Simulation summary

Ca2Y2BeN4 (calcium yttrium beryllium nitride) (I4/mmm) by r²SCAN → total spin moment 0.00 μB per formula unit
Ge2TeSe (R-3m) by r²SCAN → total spin moment 0.00 μB per formula unit
Rb2Hf6Ti9C12O6 (P-31m) by r²SCAN → total spin moment 0.00 μB per formula unit
HfCrGa2 (Pnma) by r²SCAN → total spin moment 0.00 μB per formula unit
CsBiTa2O7 (cesium bismuth tantalum oxide) (Pmc2_1) by HSE06 → total spin moment 0.00 μB per formula unit
HgCdS2 (mercury cadmium sulfide) (P-4m2) by r2SCAN+rVV10 → total spin moment 0.00 μB per formula unit
Fe-Co-Ni compound FeCo2Ni (P2/m) by WC (remark: another spin order may be lower) → total spin moment 6.35 μB per formula unit
C6H10EuN3O11P2 (C2/c) by r2SCAN+rVV10 → total spin moment 0.00 μB per formula unit
La6GaTe5 (P-3m1) by r2SCAN+D4 (remark: the magnetic order is undecided) → total spin moment 0.00 μB per formula unit
Mg-Rh-In compound MgRhIn2 (Cmcm) by r²SCAN → total spin moment 0.00 μB per formula unit
BaCuCrTeS2 (P21/m) by r²SCAN (remark: another spin order may be lower) → total spin moment 3.0 μB per formula unit
MgCoIr3O8 (P63mc) by PBE+U (remark: another spin order may be lower) → total spin moment 2.18 μB per formula unit
CoTiI5 (cobalt titanium iodide) (Cmme) by r2SCAN+U+rVV10 → total spin moment 0.00 μB per formula unit
Ba7Ir2O14 (barium iridium oxide) (P1) by r²SCAN → total spin moment 0.00 μB per formula unit
CrHfCN (Fdd2) by HSE12s (remark: another spin order may be lower) → total spin moment 2.88 μB per formula unit
RbMn4As3 (P4/mmm) by r2SCAN+rVV10 → total spin moment 0.00 μB per formula unit
Fe2Ni (Cmme) by r²SCAN (remark: another spin order may be lower) → total spin moment 5.90 μB per formula unit
Pa-Al compound PaAl4 (I4/mmm) by r²SCAN → total spin moment 0.00 μB per formula unit
Nb2SeO6 (Immm) by r2SCAN+rVV10 → total spin moment 0.00 μB per formula unit
La2TiIrO6 (P21/c) by r²SCAN → total spin moment 0.00 μB per formula unit
Sc-Mg compound Sc2Mg (I4/mmm) by r²SCAN → total spin moment 1.13 μB per formula unit
Fe2NiAl3 (P2/m) by r²SCAN → total spin moment 0.00 μB per formula unit
B19 TiPt (Pmma) by revPBE+D3 → total spin moment 0.00 μB per formula unit
AcThO2N (P3m1) by r²SCAN → total spin moment 0.00 μB per formula unit